Calculated properties

## orthorhombic Ho2HfS5 in Pnma
DFT-r2SCAN results
mean on site force constant (Ho): 119 N/m
mean on site force constant (Hf): 204 N/m
mean on site force constant (S): 131 N/m

## CsK2PaF8 in I-4m2
r2SCAN+SOC results
r2SCAN gap with the coupling: 4.78 eV

## cubic Ag7PS6 in P213, interstitial hydrogen atom, in the growth that favours it most
r2SCAN with HSE06 band edges results
formation energy with Fermi level in mid gap: 0.85 eV

## rhombohedral Cu2O3 in R-3c
r2SCAN and PBEsol+U results
electronic permittivity: 49.5
ionic permittivity: 5.56
refractive index: 7.04
birefringence: 0.437
reflectance below the gap: 0.564
electronic polarisability: 10.5 Å³ per formula unit

## orthorhombic Zr3Ta in Cmcm
DFT-r2SCAN results
plasma frequency: 3.84 eV
rms Fermi velocity: 3.92 ×10⁵ m/s
resistivity times mean free path: 14.2 ×10⁻¹⁶ Ω m²
lowest plasma frequency: 3.67 eV
highest plasma frequency: 4.14 eV
resistivity times mean free path along best axis: 11.8 ×10⁻¹⁶ Ω m²

## orthorhombic LaI3 in Cmcm
r2SCAN+rVV10 results
rms displacement along one axis at 0 K (La): 0.040 Å
rms displacement along one axis at 0 K (I): 0.044 Å

## orthorhombic ordered MgGe0.5Si0.5N2 in Pmn21, lithium incorporated on the magnesium sublattice
DFT-HSE06 results
remark: further charges may be stable
transition level above valence band (0/-1): 0.90 eV
transition level below conduction band (0/-1): 3.07 eV

## monoclinic MnIr2Te6 in C2/m
DFT-r2SCAN results
sizes of spin moments (with spin-orbit coupling, Mn): 3.71 μB
net spin moment (with spin-orbit coupling): 3.08 μB per formula unit

## trigonal ordered MoS0.5Te1.5 in P-3m1, -1% biaxial strain in the (0001) plane
r2SCAN+rVV10 results
remark: without LO-TO splitting
highest zone-center phonon frequency: 404 cm-1

## LiNbOsSn in F-43m
DFT-r2SCAN results
volume: 15.8 Å³/atom

## monoclinic Zr6MoAg in C2/m, rhenium incorporated on the molybdenum sublattice, 1 in 4
MS1 results
remark: doubtful: it includes the strain energy of another functional's geometry
substitution energy: -0.48 eV

## tetragonal Ti3Nb in I4/mmm
DFT-r2SCAN results
states at the Fermi level per eV per atom of its element (Ti 3d): 1.00
states at the Fermi level per eV per atom of its element (Nb 4d): 0.86

## Ca2LaYSe4 in P2/m
r2SCAN+rVV10 results
width of hyperbolic range: 0.00 eV
mean interband ε2 from 800 to 2500 nm: 3.1

## hexagonal Sr3Ga2Al3 in P63/mmc
DFT-r2SCAN results
unscreened plasma energy of free electrons: 3.10 eV
least unscreened plasma energy over polarisations: 2.81 eV
lowest plasmon: 12.03 eV
sunlight absorbed by an opaque piece: 45 %
daylight through a 10 nm film: 23 %
width of hyperbolic range: 0.00 eV

## orthorhombic NaTlPtO4 in Imma
r2SCAN+SOC results
valence spin splitting: 0.00 meV
valence spin splitting coefficient α: 0.00 eV Å
conduction spin splitting: 0.00 meV
conduction spin splitting coefficient α: 0.00 eV Å

## LaAlO3 (11-20) [R-3c] with a NiSb (10-10) [P63/mmc] overlayer
r2SCAN+rVV10 results
remark: this method failed a lab check: work of separation
work of separation: 0.70 J/m²